Computed values

| compound | symmetry | method | result |
|---|---|---|---|
| RaCeMn2O5 | P4/mmm | r2SCAN+U | ωp 2.07 eV; Fermi velocity vF (rms) 2.42 ×10⁵ m/s; electrical resistivity times electron MFP 41.8 ×10⁻¹⁶ Ω m²; ħω_p,min 0.04 eV; Drude plasma energy (maximum over directions) 2.54 eV; resistivity–mean free path product along the best axis 27.9 ×10⁻¹⁶ Ω m² |
| MgMn2B6 | Immm | r2SCAN | ωp 2.72 eV; Fermi velocity vF (rms) 2.90 ×10⁵ m/s; electrical resistivity times electron MFP 21.3 ×10⁻¹⁶ Ω m²; ħω_p,min 2.49 eV; Drude plasma energy (maximum over directions) 3.02 eV; resistivity–mean free path product along the best axis 16.6 ×10⁻¹⁶ Ω m² |
| Ga4Bi3As | P-43m | r2SCAN+rVV10 | ωp 0.60 eV; Fermi velocity vF (rms) 3.60 ×10⁵ m/s; electrical resistivity times electron MFP 544 ×10⁻¹⁶ Ω m² |
| LaFe5P3 | Cmcm | r2SCAN | ωp 2.48 eV; Fermi velocity vF (rms) 2.54 ×10⁵ m/s; electrical resistivity times electron MFP 23.9 ×10⁻¹⁶ Ω m²; ħω_p,min 1.68 eV; Drude plasma energy (maximum over directions) 3.33 eV; resistivity–mean free path product along the best axis 15.7 ×10⁻¹⁶ Ω m² |
| Y2Ni4In3 | Cmce | r2SCAN | ωp 3.04 eV; Fermi velocity vF (rms) 3.28 ×10⁵ m/s; electrical resistivity times electron MFP 18.7 ×10⁻¹⁶ Ω m²; ħω_p,min 2.82 eV; Drude plasma energy (maximum over directions) 3.30 eV; resistivity–mean free path product along the best axis 15.6 ×10⁻¹⁶ Ω m² |
| Ti6SnBi2 | P-62m | r2SCAN | ωp 1.35 eV; Fermi velocity vF (rms) 2.03 ×10⁵ m/s; electrical resistivity times electron MFP 56.1 ×10⁻¹⁶ Ω m²; ħω_p,min 1.28 eV; Drude plasma energy (maximum over directions) 1.49 eV; resistivity–mean free path product along the best axis 44.1 ×10⁻¹⁶ Ω m² |
| CaCePt2As2 | P-3m1 | r2SCAN | ωp 3.11 eV; Fermi velocity vF (rms) 3.13 ×10⁵ m/s; electrical resistivity times electron MFP 24.8 ×10⁻¹⁶ Ω m²; ħω_p,min 0.94 eV; Drude plasma energy (maximum over directions) 3.76 eV; resistivity–mean free path product along the best axis 18.4 ×10⁻¹⁶ Ω m² |
| La4CuGe8 | Pmm2 | r2SCAN | ωp 3.59 eV; Fermi velocity vF (rms) 5.61 ×10⁵ m/s; electrical resistivity times electron MFP 24.0 ×10⁻¹⁶ Ω m²; ħω_p,min 0.78 eV; Drude plasma energy (maximum over directions) 4.57 eV; resistivity–mean free path product along the best axis 15.0 ×10⁻¹⁶ Ω m² |